Task: estimate the r2SCAN meta-GGA result for Cd3NiY10 in P63/mmc.
Answer: states at the Fermi level 0.65 per eV per atom

Q: What does r²SCAN+rVV10 give for tetragonal SrO2(001) on a cubic Mg2Sn(111) substrate?
A: The work of separation is 2.16 J/m², the shortest distance across is 1.94 Å and the interface dipole is -0.55 eV.

Q: What does r²SCAN+rVV10 give for Cs2PtI6 in Fm-3m (at 300 K)?
A: The frequency below which heat is carried (50%) is 19 cm-1 and the frequency below which heat is carried (90%) is 49 cm-1.

Task: estimate the r²SCAN+rVV10 result for SnSiTe3 in P-31m.
Answer: bulk modulus 26 GPa

Q: What does PET-OMat-S (machine-learned potential) give for Sn4RhIr in P4/mmm?
A: The lowest optical phonon at the zone centre (negative if imaginary) is 79.05 cm⁻¹.

Q: What does r²SCAN with HSE06 band edges give for Si on the Ti site (Si_{Ti}) in TiSi2O6 in C2/c?
A: The emission width at 300 K (electron capture at charge +1) is 0.86 eV.

Task: estimate the r²SCAN+rVV10 with HSE06 band edges result for an orthorhombic Zr3AlN(010) contact on hexagonal CaIn2P2(0001) (remark: this method failed a lab check: a barrier's change between two metals on one substrate).
Answer: electron barrier 1.03 eV and hole barrier 0.115 eV

Task: estimate the r²SCAN+U result for Rh2AlFeO6 in Cm.
Answer: density 5.85 g/cm³ and energy above competing phases 75 meV/atom

Task: estimate the r2SCAN meta-GGA result for RhZnScO4 in Imma (-0.75% equibiaxial strain in (100)) (remark: doubtful).
Answer: static permittivity 13.1

Task: estimate the r²SCAN+rVV10 result for SbPF6 in Pm.
Answer: bulk over shear modulus 2.37, longitudinal sound speed 2.71 km/s, transverse sound speed 1.41 km/s, mean sound speed 1.58 km/s, Debye temperature 185 K and minimum lattice thermal conductivity 0.48 W/(m K)

Q: What does DFT (PBEsol) give for Sr2TaNO3 in Cmcm (-3.6% biaxial strain in the (010) plane, other dimensions held)?
A: The lowest optical phonon at the zone centre (negative if imaginary) is -75.03 cm⁻¹.

Q: What does HSE06 with spin–orbit coupling give for valence-band holes in tetragonal Pb2CsCl5?
A: The highest power factor over relaxation time (300 K) is 22 ×10¹⁰ W/(m K² s), the highest power factor over relaxation time (600 K) is 30 ×10¹⁰ W/(m K² s) and the highest power factor over relaxation time (900 K) is 29 ×10¹⁰ W/(m K² s).

Task: estimate the DFT (PBEsol) result for Au2O3 in Fdd2 (remark: without LO-TO splitting).
Answer: top optical phonon 613 cm-1

Q: What does r2SCAN meta-GGA give for a (10-1)-oriented LaAu2S4O16 surface in C2/m (terminated by 2 O, with 2 O, 2 O and 2 S beneath)?
A: The filled surface states above valence top is 0.20 eV, the empty surface states below conduction bottom is 0.12 eV and the tensile surface stress averaged over directions is 0.8 N/m.

Q: What does r2SCAN meta-GGA give for Pd in R-3m?
A: The mean Bader charge (Pd) is 0.00 e.

Task: estimate the r²SCAN+rVV10 result for V2Se in P4/nmm.
Answer: energy of formation -0.54 eV/atom